Calculated properties

Formula & Space group & Case & Theory & Result \\
\hline
MoLi$_3$O$_4$ & I$\bar{4}$2m, No. 121 & - & r²SCAN & bulk modulus 100 GPa \\
PaCsO$_3$ & Pm$\bar{3}$m, No. 221 & temperature: 300 & Boltzmann equation in r2SCAN & mean lattice thermal conductivity in r2SCAN at 300 K 8.3 W/(m K); lattice thermal conductivity in its worst direction at 300 K by the Boltzmann equation in r2SCAN 8.34 W/(m K); ratio of the best direction's lattice thermal conductivity to the worst's at 300 K by the Boltzmann equation in r2SCAN 1.00; mean width of the phonons, as a share of their frequency, at 300 K by the Boltzmann equation in r2SCAN 2.60 %; share of the lattice thermal conductivity that is tunnelling between modes at 300 K by the Boltzmann equation in r2SCAN 3.44 % \\
ordered HgAs$_{1.5}$P$_{0.5}$ & P2$_1$, No. 4 & temperature: 600, carriers: holes, doping: 19 & AMSET, without screening, in r2SCAN with spin-orbit coupling & mobility of holes at 600 K by AMSET 28 cm²/(V s); Seebeck coefficient with 10¹⁹ holes per cm³ at 600 K by AMSET 446 μV/K \\
Al$_2$BeSiN$_4$ & I$\bar{4}$2m, No. 121 & - & r²SCAN & computed band gap 4.0 eV \\